Computed values

Q: What does DFT (r2SCAN) give for HfAuIn (F-43m)?
A: The mean static relative permittivity ε$_s$ is 21.9, the average polar optical phonon (POP) energy is 20 meV and the mean phonon energy is 15 meV.

Task: estimate the DFT (r2SCAN) result for trigonal Ba$_2$(BO$_3$)I (P-3m1).
Answer: mean static relative permittivity ε$_s$ 9.1, average polar optical phonon (POP) energy 35 meV and mean phonon energy 42 meV

Task: estimate the DFT (r2SCAN) result for sulvanite-type copper tantalum telluride.
Answer: mean static relative permittivity ε$_s$ 9.2, average polar optical phonon (POP) energy 18 meV and mean phonon energy 16 meV

Experiment gives HfO2 (phase not stated) a static permittivity of 25 (298 K).
Task: estimate the DFT (r2SCAN) result for orthorhombic-I HfO2 (Pbca).
Answer: mean static relative permittivity ε$_s$ 20.1, average polar optical phonon (POP) energy 79 meV and mean phonon energy 46 meV